Simulation summary

DFT (r2SCAN) gives LaMgPd (space group Pnma, #62) a size of the Mg NMR quadrupolar coupling CQ of 1.37 MHz, a frequency of the uppermost Mg NQR line of 0.401 MHz, a Vzz(Pd) of 10.0 ×10²¹ V/m², an EFG asymmetry (Pd) of 0.88, a size of the Pd NMR quadrupolar coupling CQ of 160 MHz and a frequency of the uppermost Pd NQR line of 43.2 MHz.
DFT (r2SCAN) gives CsPt₂B₂ (space group C2/m, #12) a size of the B NMR quadrupolar coupling CQ of 2.48 MHz and a frequency of the uppermost B NQR line of 1.26 MHz.
DFT (r2SCAN) gives Ir₂ZnB₂ (space group I4/mmm, #139) a size of the B NMR quadrupolar coupling CQ of 1.19 MHz and a frequency of the uppermost B NQR line of 0.596 MHz.
r²SCAN+rVV10 gives Cu2ZnSnTe2Se2 (space group C2) a size of the Zn NMR quadrupolar coupling CQ of 2.13 MHz, a frequency of the uppermost Zn NQR line of 0.613 MHz, a Vzz(Sn) of 2.31 ×10²¹ V/m², an EFG asymmetry (Sn) of 0.96, a Vzz(Te) of 40.9 ×10²¹ V/m² and an EFG asymmetry (Te) of 0.37.
DFT (r2SCAN) gives In₂ZrF₁₁ (space group Ibam, #72) a size of the Zr NMR quadrupolar coupling CQ of 29.7 MHz and a frequency of the uppermost Zr NQR line of 8.37 MHz.
r²SCAN+rVV10 predicts that C₁₅H₁₁NS (space group Cmc2₁, #36) has a size of the S NMR quadrupolar coupling CQ of 39.3 MHz and a frequency of the uppermost S NQR line of 21.3 MHz.
r²SCAN+rVV10 gives ordered Cs₀.₅Rb₀.₅Br (space group P4/mmm, #123) a size of the Rb NMR quadrupolar coupling CQ of 2.18 MHz, a frequency of the uppermost Rb NQR line of 1.09 MHz and a Vzz(Br) of 0.00 ×10²¹ V/m².
r²SCAN+rVV10 predicts that KYbAsS₄ (space group P2₁/m, #11) has a size of the As NMR quadrupolar coupling CQ of 5.42 MHz and a frequency of the uppermost As NQR line of 2.71 MHz.
r²SCAN+rVV10 predicts that Cs₈Sb₂S (space group Immm, #71) has a size of the S NMR quadrupolar coupling CQ of 5.42 MHz and a frequency of the uppermost S NQR line of 2.73 MHz.
DFT (r2SCAN) predicts that Ba2(BO3)Br (space group P-3m1) has a size of the O NMR quadrupolar coupling CQ of 3.02 MHz, a frequency of the uppermost O NQR line of 0.814 MHz, a Vzz(Br) of 1.03 ×10²¹ V/m², an EFG asymmetry (Br) of 0.00, a size of the Br NMR quadrupolar coupling CQ of 7.70 MHz and a frequency of the uppermost Br NQR line of 3.85 MHz.
r²SCAN+rVV10 predicts that BaSrCuGe (space group R3m, #160) has a size of the Sr NMR quadrupolar coupling CQ of 11.0 MHz, a frequency of the uppermost Sr NQR line of 1.83 MHz, a Vzz(Cu) of 8.80 ×10²¹ V/m², an EFG asymmetry (Cu) of 0.00, a size of the Cu NMR quadrupolar coupling CQ of 46.8 MHz and a frequency of the uppermost Cu NQR line of 23.4 MHz.
DFT (r2SCAN) gives Nb₂Rh₅Ga (space group Pbam, #55) a size of the Ga NMR quadrupolar coupling CQ of 15.9 MHz and a frequency of the uppermost Ga NQR line of 8.15 MHz.
r²SCAN+rVV10 predicts that Rb₂ZrSeS₂ (space group Cmcm, #63) has a size of the S NMR quadrupolar coupling CQ of 0.455 MHz and a frequency of the uppermost S NQR line of 0.229 MHz.
DFT (r2SCAN) gives NbNi₄Ge₂ (space group P4₂/mnm, #136) a size of the Ni NMR quadrupolar coupling CQ of 4.64 MHz, a frequency of the uppermost Ni NQR line of 2.39 MHz, a Vzz(Ge) of -3.79 ×10²¹ V/m², an EFG asymmetry (Ge) of 0.37, a size of the Ge NMR quadrupolar coupling CQ of 18.0 MHz and a frequency of the uppermost Ge NQR line of 2.96 MHz.
DFT (r2SCAN) predicts that Au₆Ga₂Al (space group P6̄2m, #189) has a size of the Al NMR quadrupolar coupling CQ of 3.26 MHz and a frequency of the uppermost Al NQR line of 0.978 MHz.
DFT (r2SCAN) predicts that SrLa₂Mn₆Ge₆ (space group I4/mmm, #139) has a size of the La NMR quadrupolar coupling CQ of 2.31 MHz and a frequency of the uppermost La NQR line of 0.496 MHz.